When TaW2SnS8 (space group Cm) is calculated with rVV10, the volume of the conventional unit cell (Z = 2) is 487.9 Å³ and the volume per atom is 20.33 Å³. When LaYAuZn (space group P4mm) is calculated with HSE06, the volume of the conventional unit cell (Z = 1) is 100.0 Å³. We ran r2SCAN on Ca2MgAg3Ga4 (space group P-4m2, No. 115) and found that its volume of the conventional unit cell is 208.2 Å³ and its number of formula units Z is 1. We ran PET-MAD-S 1.6 (machine-learned potential) on rhombohedral Sb (space group R-3m) and found that its volume of the conventional unit cell (hexagonal axes) is 190.1 Å³ and its number of atoms in the cell is 6. When La2VO5 (space group P21/c, No. 14) is calculated with r2SCAN+U, the volume of the conventional unit cell is 407.7 Å³ and the number of atoms in the cell is 32. When ZrIrSi (space group Pnma) is calculated with PET-OMAD-S (machine-learned potential), the volume of the conventional unit cell (Z = 4) is 189.3 Å³ and the volume per atom is 15.78 Å³. When Eu(OH)2 (space group P-3m1, No. 164) is calculated with r2SCAN+rVV10, the volume of the conventional unit cell is 60.80 Å³ and the number of formula units Z is 1. When KTlTeCl6 (space group I-4m2) is calculated with PET-OMat-S (machine-learned potential), the volume of the conventional unit cell is 559.8 Å³ and the number of formula units Z is 2. When rock salt potassium iodide is calculated with SCAN, the volume of the conventional unit cell (8 atoms) is 351.6 Å³. We ran r2SCAN on Fe5Pt3N (space group I-4m2, No. 119) and found that its volume of the conventional unit cell is 226.6 Å³ and its number of atoms in the cell is 18. When Gd3H2C3O11 (space group P3, No. 143) is calculated with HSE06, the volume of the conventional unit cell (38 atoms) is 402.8 Å³. We ran HSE06 on Sr3Au2Sn4 (space group C2/m) and found that its volume of the conventional unit cell is 518.6 Å³ and its number of formula units Z is 2.